| Crystal | Space group | Method | Remark | Result |
|---|---|---|---|---|
| tetragonal AgTmTe2 | - | r2SCAN and r2SCAN+rVV10 | signs depend on the cell's orientation | electro-optic coefficient r41 1.16 pm/V; electro-optic coefficient r63 0.20 pm/V |
| AgK4RbSb2 | R-3m, rhombohedral | PBEsol+D4+SOC | - | lowest zone-centre optic mode frequency (negative when imaginary) 38.59 cm⁻¹ |